{"formula": "Rb2NaHoF6", "sg": "Fm-3m", "xc": "r²SCAN", "shear modulus G [GPa]": 23.5, "E-modulus [GPa]": 59.4, "Poisson's ratio ν": 0.26, "ρ [g/cm³]": 4.60, "bulk modulus [GPa]": 41.7, "universal anisotropy factor AU": 0.27}
{"formula": "MgAl2H8", "sg": "P-3m1", "case": "holes", "xc": "r²SCAN + SOC", "Seebeck coefficient S at T = 300 K and doping concentration 1e+18 cm⁻³ [μV/K]": 697, "Seebeck coefficient S at T = 300 K and doping concentration 1e+19 cm⁻³ [μV/K]": 499, "Seebeck coefficient S at T = 300 K and doping concentration 1e+20 cm⁻³ [μV/K]": 303, "Seebeck coefficient S at T = 300 K and doping concentration 1e+21 cm⁻³ [μV/K]": 132}